| formula | space group | theory | result |
|---|---|---|---|
| NbMnO3 | P-1 | r2SCAN+U | rms displacement along one axis at 0 K (Mn) 0.044 Å; rms displacement along one axis at 0 K (Nb) 0.032 Å; rms displacement along one axis at 0 K (O) 0.055 Å |
| Ni(NO3)2·2H2O | P2_1/c | r2SCAN+U+rVV10 | rms displacement along one axis at 0 K (Ni) 0.044 Å; rms displacement along one axis at 0 K (N) 0.054 Å; rms displacement along one axis at 0 K (H) 0.155 Å; rms displacement along one axis at 0 K (O) 0.067 Å |
| PtBa4O6 | R-3c | DFT-r2SCAN | rms displacement along one axis at 0 K (Ba) 0.037 Å; rms displacement along one axis at 0 K (Pt) 0.027 Å; rms displacement along one axis at 0 K (O) 0.060 Å |
| CaO2H2 | C2/c | DFT-r2SCAN | rms displacement along one axis at 0 K (Ca) 0.050 Å; rms displacement along one axis at 0 K (O) 0.066 Å; rms displacement along one axis at 0 K (H) 0.153 Å |
| LiUO2(BO3) | P21/c | DFT-r2SCAN | rms displacement along one axis at 0 K (Li) 0.087 Å; rms displacement along one axis at 0 K (U) 0.028 Å; rms displacement along one axis at 0 K (B) 0.053 Å; rms displacement along one axis at 0 K (O) 0.062 Å |
| LiNiAsO4 | Pnma | r2SCAN+U | rms displacement along one axis at 0 K (Li) 0.094 Å; rms displacement along one axis at 0 K (Ni) 0.040 Å; rms displacement along one axis at 0 K (As) 0.034 Å; rms displacement along one axis at 0 K (O) 0.056 Å |
| Co7Ti4Ge6 | Im-3m | DFT-r2SCAN | rms displacement along one axis at 0 K (Ti) 0.046 Å; rms displacement along one axis at 0 K (Co) 0.039 Å; rms displacement along one axis at 0 K (Ge) 0.037 Å |
| stannite CdCu2SiTe4 | I-42m | r2SCAN+rVV10 | rms displacement along one axis at 0 K (Cu) 0.053 Å; rms displacement along one axis at 0 K (Cd) 0.047 Å; rms displacement along one axis at 0 K (Si) 0.050 Å; rms displacement along one axis at 0 K (Te) 0.040 Å |
| ZnCa2PN | P2_1/m | DFT-r2SCAN | rms displacement along one axis at 0 K (Ca) 0.049 Å; rms displacement along one axis at 0 K (Zn) 0.044 Å; rms displacement along one axis at 0 K (P) 0.053 Å; rms displacement along one axis at 0 K (N) 0.059 Å |
| CuGdBaTe3 | Cmcm | r2SCAN+rVV10 | rms displacement along one axis at 0 K (Ba) 0.043 Å; rms displacement along one axis at 0 K (Gd) 0.037 Å; rms displacement along one axis at 0 K (Cu) 0.056 Å; rms displacement along one axis at 0 K (Te) 0.040 Å |
| Sn2BaS5 | Pccn | r2SCAN+rVV10 | rms displacement along one axis at 0 K (Ba) 0.043 Å; rms displacement along one axis at 0 K (Sn) 0.039 Å; rms displacement along one axis at 0 K (S) 0.055 Å |
| CoPS | Pbca | DFT-r2SCAN | rms displacement along one axis at 0 K (Co) 0.034 Å; rms displacement along one axis at 0 K (P) 0.041 Å; rms displacement along one axis at 0 K (S) 0.042 Å |
| ordered RbI0.5Br0.375Cl0.125 | R-3m | r2SCAN+rVV10 | rms displacement along one axis at 0 K (Rb) 0.058 Å; rms displacement along one axis at 0 K (I) 0.053 Å; rms displacement along one axis at 0 K (Br) 0.059 Å; rms displacement along one axis at 0 K (Cl) 0.073 Å |
| B2AsP | I-42d | DFT-r2SCAN | rms displacement along one axis at 0 K (B) 0.052 Å; rms displacement along one axis at 0 K (As) 0.033 Å; rms displacement along one axis at 0 K (P) 0.040 Å |
| PtZrGe | F-43m | DFT-r2SCAN | rms displacement along one axis at 0 K (Zr) 0.033 Å; rms displacement along one axis at 0 K (Pt) 0.029 Å; rms displacement along one axis at 0 K (Ge) 0.038 Å |
| CuErBaSe3 | Cmcm | r2SCAN+rVV10 | rms displacement along one axis at 0 K (Ba) 0.041 Å; rms displacement along one axis at 0 K (Er) 0.035 Å; rms displacement along one axis at 0 K (Cu) 0.052 Å; rms displacement along one axis at 0 K (Se) 0.042 Å |
| monoclinic wolframite-type WCuO4 | - | DFT-r2SCAN | rms displacement along one axis at 0 K (Cu) 0.041 Å; rms displacement along one axis at 0 K (W) 0.027 Å; rms displacement along one axis at 0 K (O) 0.054 Å |
| FeBaKO3 | Cmce | r2SCAN+U | rms displacement along one axis at 0 K (K) 0.064 Å; rms displacement along one axis at 0 K (Ba) 0.039 Å; rms displacement along one axis at 0 K (Fe) 0.041 Å; rms displacement along one axis at 0 K (O) 0.068 Å |